DFT results

| Crystal | Symmetry | Method | Conventional cell volume [Å³] | Number of atoms in the cell |
|---|---|---|---|---|
| Ca<sub>3</sub>Ag<sub>4</sub>Si<sub>3</sub> | Immm | r²SCAN | 852.0 | 40 |